Task: estimate the r2SCAN+U result for CeTaO$_4$ (cerium orthotantalate) (I4$_1$/a).
Answer: magnetic moment on the cerium atom 0.95 μB

Q: What does r2SCAN give for LaEuPd2 (Amm2)?
A: The magnetic moment on the lanthanum atom is 0.06 μB and the magnetic moment on the europium atom is 6.78 μB.

Q: What does r2SCAN+rVV10 give for Cl$_6$EuK$_2$Li (Fm-3m)?
A: The magnetic moment on the europium atom is 6.10 μB and the magnetic moment on the chlorine atom is -0.03 μB.

Q: What does r2SCAN give for AlBa$_2$CaSi$_2$ (Ibam)?
A: The magnetic moment on the barium atom is 0.08 μB and the magnetic moment on the calcium atom is 0.04 μB.